{"formula": "Ir₂CoNi", "sg": "C2/m, monoclinic", "case": "ε_[100] = -0.75%, uniaxial", "xc": "r2SCAN", "magnetic moment [μB per atom]": 0.9}
{"formula": "Rh₂CoPtAl₄", "sg": "R-3m, rhombohedral", "case": "(0001) plane strained biaxially by +2%, remaining dimensions unchanged", "xc": "HSE06", "magnetic moment [μB per atom]": 0.2}